Computed values

Formula	Symmetry	Theory	Remark	Result
amorphous As27In18Ge10Se45	-	r2SCAN with HSE06's shift	a learned potential made the glass	n at 1550 nm 3.205
Bi3CuTi5	P63/mcm	r2SCAN+rVV10	-	density 9.29 g/cm^3; decomposition energy (negative if stable) -7 meV atom⁻¹; cohesive energy of the solid 4.29 eV atom⁻¹; density of states at the Fermi level 0.54 per eV per atom